| crystal | symmetry | system | method | remark | result |
|---|---|---|---|---|---|
| GaCdSbSe | No. 160 | - | r²SCAN0 | - | computed band-gap energy 1.7 eV |
| Hg4S2SeTe | No. 8 | - | GGA-PBEsol | without LO-TO splitting | top zone-centre optical mode 197 cm^-1 |
| Co5Nb | No. 65 | on the lattice of NbIr5 | MACE-MPA-0 (machine-learned potential) | - | lowest Γ-point phonon frequency excluding acoustic modes (imaginary reported as negative) 55.73 cm^-1 |
| Ba7Zr(BO3)6 | R-3 | Ba on Zr's site, in the growth that favours it most | r²SCAN with HSE06 band edges | further charges may be stable | formation energy at the VBM for charge state -2 4.86 eV |
| LaNiZn | Pnma | - | r²SCAN | - | worst-axis ρ0λ 25.6 ×10⁻¹⁶ Ω m² |
| KCsH2 | No. 160 | - | vdW-DF3-opt2 | - | mean atomic volume 26 Å³ per atom |
| Ga5P3Se3 | No. 25 | hole carriers | r²SCAN + spin-orbit coupling | The undoped crystal's own electrons and holes change the coefficient by 10 μV/K or more up to 10¹⁸ per cm³ at 900 K, and the second set's often at heavier doping and lower temperature too. Those values hang on the gap, and on giving electrons and holes the same relaxation time. r2SCAN usually makes a gap too narrow. HSE06 gives these bands a gap of 1.58 eV | Seebeck coefficient S at T = 900 K and doping concentration 1e+18 cm⁻³ 603 μV K⁻¹; Seebeck coefficient S at T = 900 K and doping concentration 1e+19 cm⁻³ 435 μV K⁻¹; Seebeck coefficient S at T = 900 K and doping concentration 1e+20 cm⁻³ 239 μV K⁻¹; Seebeck coefficient S at T = 900 K and doping concentration 1e+21 cm⁻³ 65 μV K⁻¹ |
| InSnRbBr6 | No. 149 | - | HISS | - | bulk elastic modulus 11 GPa |
| TiHf2S6 | No. 12 | vanadium at the Hf position | HSE | - | charge-state transition level (0/-1) referenced to the VBM 0.37 eV; charge-state transition level (0/-1) under the CBM 0.94 eV |
| LuRb3F6 | No. 12 | O(F) center (3-fold site), 1 in 18 | r²SCAN | - | net μ_spin per cell 1 Bohr magnetons; max. atomic spin moment ms 0.883 Bohr magnetons |
| V2CrO5 | No. 9 | - | HSE | - | largest absolute integrated magnetization in any Cr atomic sphere 2.45 Bohr magnetons; largest absolute integrated magnetization in any V atomic sphere 1.45 Bohr magnetons |
| two-layer TiNbSe4 slab | - | - | r²SCAN+rVV10 | this method failed a lab check: work of separation | separation work 0.352 J/m² |
| In2ScYN4 | No. 12 | - | DFT-LDA | - | mean atomic volume 12 Å³ per atom |
| BaGa2Te4 | I422 | - | r²SCAN+rVV10 | - | energy above the convex hull 7 meV per atom; E_coh 3.54 eV per atom; crystallographic density Dx 5.37 g/cm3; E_form (SOC) -0.918 eV per atom |
| Al3GaSbPAs2 | No. 44 | Imm2 order with 100% unlike pairs | PET-MAD-S 1.6+D3(BJ) (machine-learned potential) | - | polycrystalline P-wave velocity 5.411 km s⁻¹; transverse sound velocity vt of the polycrystalline aggregate 3.097 km s⁻¹; Debye temperature (elastic) 358.0 K |
| InAuSr | No. 189 | - | r²SCAN | - | electron occupation of the 5d subshell per gold atom 9.7; EF-referenced center of mass of the occupied Au 5d partial DOS -4.79 eV; electron occupation of the 5s subshell per indium atom 1.5; EF-referenced center of mass of the occupied In 5s partial DOS -5.27 eV; electron occupation of the 5p subshell per indium atom 2.6; EF-referenced center of mass of the occupied In 5p partial DOS -2.32 eV |
| Mo3NbSe2Te6 | No. 156 | - | rVV10 | without LO-TO splitting | top zone-centre optical mode 288 cm^-1 |
| YNdBr3 | No. 12 | - | r²SCAN+rVV10 | - | electron density-of-states effective mass 4.1 m₀; effective density of states at the conduction band edge at 300 K 2.1e+20 per cm³; ΔE to next CB 0.02 eV; mh* 2.9 m₀; density of states effective mass of holes 6.4 m₀; effective valence band density of states (300 K) 4.1e+20 per cm³ |
| PdZr2Si2 | No. 71 | - | GGA-PBEsol | - | lowest Γ-point phonon frequency excluding acoustic modes (imaginary reported as negative) 138.2 cm^-1 |
| AlCo2Zr2 | No. 65 | - | r²SCAN + spin-orbit coupling | - | orbital moment of Co for c-axis magnetisation 0.037 Bohr magnetons; m_orb(Co) for M ∥ b 0.038 Bohr magnetons |
| Si2Se | No. 63 | Cl(Se) center, in the growth that favours it most | r²SCAN+rVV10 with HSE06 band edges | - | midgap formation energy 1.50 eV |
| Mg2BaP2 | No. 164 | (10-11) face | r²SCAN+rVV10 | - | surface ionization potential (IP) 3.8 eV |
| CuInSiS4 | I-4 | - | PET-OMAD-S+D3(BJ) (machine-learned potential) | - | bulk elastic modulus 48 GPa |
| GaHg2AgSe4 | No. 82 | (110) face | r²SCAN+rVV10 | - | γ_surf 0.4 J/m² |